Computed values

Calculations on Sr3WO6 in P2_1/c, #14 (temperature: 300) with Boltzmann equation in the hybrid HSE06 yield an average lattice thermal conductivity at 300 K from the Boltzmann transport equation (HSE06) of 1.17 W m-1 K-1, a lattice thermal conductivity along the least conductive direction at 300 K (BTE, HSE06) of 1.11 W m-1 K-1, a κL,max/κL,min at 300 K (HSE06, BTE) of 1.10, a mode-averaged relative phonon linewidth ⟨Γ/ω⟩ (HSE06 + BTE, 300 K) of 4.86 % and a coherence fraction κC/κL at 300 K (HSE06, BTE) of 47.32 %.